DFT results

Task: estimate the r2SCAN meta-GGA result for AgZn11Cu12Au3 (Fmm2) (remark: doubtful).
Answer: mean density of states in a window of roughly ±0.4 eV centred on EF 0.288 states/eV per atom

Q: What does MS2 give for NbWZr2S8 (P3m1)?
A: The mean density of states in a window of roughly ±0.4 eV centred on EF is 0.346 states/eV per atom.

Q: What does rVV10 give for ZrAgPdSn (F-43m)?
A: The mean density of states in a window of roughly ±0.4 eV centred on EF is 0.425 states/eV per atom.

Task: estimate the DFT (PBEsol) result for SnAg4Au4 (I4/mmm).
Answer: mean density of states in a window of roughly ±0.4 eV centred on EF 0.284 states/eV per atom